[r²SCAN+rVV10 with HSE06 band edges] monoclinic AlSr2GeP (space group #11), H interstitial, under the most favorable growth conditions for the defect: defect formation enthalpy with the Fermi energy at midgap = 0.71 eV
[r²SCAN+rVV10] orthorhombic Ba2Sb (space group #62): unsigned on-site spin magnetic moment (Ba, w/ SOC) = 0.16 μB, total spin moment M_spin with spin–orbit coupling (SOC) = 0.98 μB per formula unit
[r2SCAN] K6Pb2O5 (space group P-1), at 300 K: a-axis κph within one 100 nm crystallite = 0.72 W/(m K), b-axis lattice thermal conductivity of a single 100 nm grain = 0.85 W/(m K), intragrain lattice thermal conductivity along c for a grain size of 100 nm = 0.83 W/(m K)
[r²SCAN+rVV10 shifted to the HSE06 gap] triclinic Sn2NpNaCl8 (space group #2): direct-transition absorption onset at α = 1 × 10⁴ cm⁻¹ = 3.69 eV, calculated absorption onset energy minus bandgap = 0.48 eV, direct-transition absorption onset at α = 10 × 10⁴ cm⁻¹ = 5.37 eV, direct optical absorption coefficient α at λ = 589 nm = 0.00 per μm, ideal solar conversion efficiency of a 0.5 micron thick PV cell without phonon-assisted absorption = 0.8 %
[r²SCAN+rVV10] rhombohedral Pu3PaNa3Se8 (space group #166): in-plane (ab) hole effective mass = 30 mₑ
[r2SCAN] monoclinic ScBiSr2O6(11-2) surface (space group #14): E_surf = 1.2 J/m^2
[r2SCAN] Mg2Ti2Ir2InAl (space group P-4m2): V/N = 16 Å³ per atom
[r2SCAN] monoclinic CaSr2Li4Si2N6 (space group #8): ρ_calc = 3.39 g/cm^3, energy relative to competing phases = 31 meV/atom, cohesive energy of the solid = 4.41 eV atom⁻¹
[revPBE] Ti2AlC MAX phase (space group P63/mmc): modulus of elasticity in shear (isotropic) = 111 GPa, Young's modulus of a randomly oriented polycrystal = 260 GPa, isotropic Poisson's ratio = 0.173, elastic stiffness c11 = 294 GPa, elastic stiffness c12 = 59.5 GPa, elastic stiffness c13 = 56.2 GPa [experiment: shear modulus = 118 GPa, Young's modulus = 277 GPa (MAX phase), Poisson's ratio = 0.19]
[HSE06] CaGa2I6 (space group R3): calculated lowest direct bandgap = 3.44 eV
[r2SCAN] trigonal IrPtNiO6 (space group #163): unsigned on-site spin magnetic moment (Ni, w/ SOC) = 1.50 μB, unsigned on-site spin magnetic moment (Ir, w/ SOC) = 0.81 μB, unsigned on-site spin magnetic moment (O, w/ SOC) = 0.15 μB, total spin moment M_spin with spin–orbit coupling (SOC) = 0.71 μB per formula unit
[r2SCAN] cubic Ga2Pd6Sr3 (space group #229): interstitial electron count per f.u. = 0.18
[r2SCAN] tetragonal Ir3Si (space group #140): linear strain along a (%) per 1% increase in volume = 0.37, percent c-axis strain at 1% volumetric strain = 0.26
[r²SCAN+rVV10] P-43m Cu3TaS4(110)/Fd-3m La2Zr2O7(110) interface: minimum atom–atom distance between film and substrate = 1.91 Å
[r2SCAN] monoclinic PtGeBi (space group #10): net magnetization = 0.0 μ_B/atom
[HSE06 + spin-orbit coupling] hexagonal CuScSi (space group #189), electrons as charge carriers: thermoelectric power at 600 K and a carrier density of 1e+18 cm⁻³ = -16 uV/K, thermoelectric power at 600 K and a carrier density of 1e+19 cm⁻³ = -16 uV/K, thermoelectric power at 600 K and a carrier density of 1e+20 cm⁻³ = -16 uV/K, thermoelectric power at 600 K and a carrier density of 1e+21 cm⁻³ = -9 uV/K
[r2SCAN] Al contact on CdSe(000-1): energy per unit interface area = 0.28 J/m^2
[r²SCAN+rVV10] triclinic UTl5Te5 (space group #2): NN U–Te separation = 2.93 Å, NN Tl–Te separation = 3.24 Å
[r2SCAN] monoclinic BiTi3 (space group #11): product of resistivity and electron mean free path along the least favourable axis = 34.3 ×10⁻¹⁶ Ω m²
[r²SCAN + spin-orbit coupling] NbBO4 (space group I-4): spin-splitting energy ΔE (VB) = 0.00 meV, energy separation of the spin-split conduction bands = 71 meV
[PET-OMAD-S+D3(BJ) (machine-learned potential)] tetragonal lithium tetraiodoaluminate (LiAlI4) (space group #82): V/N = 34 Å³ per atom
[r2SCAN] rhombohedral Zn3SrBa2F12 (space group #166): bulk elastic modulus = 70 GPa
[r2SCAN] Ti3Ca2 amorphous alloy (remark: a learned potential made the glass; the alloy has partly unmixed; this method failed its lab check): κ_total(600 K) = 7.95 W/(m K)
[HSE06 + spin-orbit coupling] orthorhombic NiZrSi (space group #62), electrons as charge carriers: thermoelectric power at 900 K and a carrier density of 1e+18 cm⁻³ = -40 uV/K, thermoelectric power at 900 K and a carrier density of 1e+19 cm⁻³ = -41 uV/K, thermoelectric power at 900 K and a carrier density of 1e+20 cm⁻³ = -48 uV/K, thermoelectric power at 900 K and a carrier density of 1e+21 cm⁻³ = -85 uV/K
[r2SCAN] SrLaTa2O3N3 (space group P1): CBM effective mass = 0.62 mₑ
[PBEsol] cubic Ni2Ti (space group #227), [001] axis strained by +1.6%, remaining dimensions unchanged (remark: without LO-TO splitting): highest-frequency Γ mode without LO–TO splitting = 408 cm⁻¹
[r2SCAN] Pd8Sb2Se (space group C2/m): zz component of the Sb electric-field-gradient tensor in its principal axis system = 3.50 ×10²¹ V/m², electric field gradient asymmetry η at the antimony nucleus = 0.33, unsigned quadrupole coupling constant (QCC) of Sb = 46.0 MHz, max. NQR freq. (Sb) = 13.5 MHz, zz component of the Se electric-field-gradient tensor in its principal axis system = -3.39 ×10²¹ V/m², electric field gradient asymmetry η at the selenium nucleus = 0.98
[r2SCAN] tetragonal ZnAuNi (space group #107): absorption cross section per particle volume (C_abs/V) for a small sphere immersed in water, 400 to 700 nm = 21 μm²/μm³, absorption cross section per particle volume (C_abs/V) for a small sphere immersed in water, 700 to 1350 nm = 4.8 μm²/μm³
[r²SCAN+rVV10] monoclinic BiRbGeS4 (space group #14): barycentre of the filled part of the Ge 4s band referenced to the valence band edge Ev = -9.77 eV, 4p-projected electron count per Ge site in the occupied bands = 2.2, 3p-projected electron count per S site in the occupied bands = 4.7, barycentre of the filled part of the S 3p band referenced to the valence band edge Ev = -1.82 eV
[DSH] triclinic C4H8N2O2Se (space group #2), -1.5% uniaxial strain parallel to [010]: calculated band gap Eg = 4.9 eV
[r²SCAN shifted to the HSE06 gap] monoclinic NaSO2 (space group #13): b-axis refractive index at 589 nm = 1.64, refractive index n at 30° from [100] (λ = 589 nm) = 1.80, principal refractive index at 589 nm (axis inclined 59° to c) = 2.29
[r2SCAN] orthorhombic RhLa2N3 (space group #71): formation energy = -1.1 eV atom⁻¹